Simulation summary

Ir4Pt4BeSi3 [P-43m] | DFT (r2SCAN) | frequency increase Δω of the highest Raman mode on a linear contraction of 1%: 29.3 cm⁻¹